Computed values

[PBEsol+U] ScSbNi2O6 in R3 (remark: not the ground state): calculated band gap = 2.91 eV
[DFT-r2SCAN] calcium titanium selenide (Ca2TiSe4) in P2/c: calculated smallest direct gap = 0.68 eV
[DFT-HSE06] Mn15FeV4N20 in P-4: calculated band gap = 0.00 eV
[DFT-r2SCAN] SrNi2Si2N in I4/mmm, La substituting for Sr, 1 in 5: substitutional energy = -0.86 eV
[DFT-r2SCAN] Gd3Au4Al2 intermetallic in C2/m: atomic volume = 21.6 Å³/atom
[DFT-r2SCAN] c-BN, Si at the B position neighboring Mg at the B position: lowest obtained energy ΔE_min at 3.61 Å defect spacing and charge 0, measured from the closest-pair configuration = 0.19 eV
[DFT-r2SCAN] InSbO4 in Cmmm, at a temperature of 300 K: phonon thermal conductivity along the a axis = 37 W m-1 K-1, κph ∥ b = 17 W m-1 K-1, c-axis phonon thermal conductivity kph = 46 W m-1 K-1
[r2SCAN+rVV10] As in Cmce: average QTAIM atomic volume of As = 23.5 Å^3
[WC] ThCr2Si2-type BaRh2As2 in I4/mmm, uniaxial strain ε = +1% along [001]: density of states within about 0.2 eV of the Fermi energy = 0.660 states/eV per atom, total energy per atom referenced to zero strain = 0.320 meV per atom, uniaxial tensile stress (negative in compression) = 0.639 GPa
[DFT-HSE06] ordered ZnTe0.5S0.5 in P-4m2: calculated band gap = 1.91 eV; vs lab value: ZnTe0.5S0.5 (alloy): band gap = 2.36 eV
[r2SCAN+SOC] aluminum ruthenium arsenide (AlRuAs) in P4/nmm: density of states within about 0.2 eV of the Fermi energy = 0.277 states/eV per atom
[r2SCAN+rVV10] potassium tantalum sulfide (K3TaS4) in Pnma: electric field gradient Vzz at Ta = -3.63 ×10²¹ V/m², ηQ(Ta) = 0.75, magnitude of CQ(Ta) = 278 MHz, highest ν_NQR(Ta) = 56.0 MHz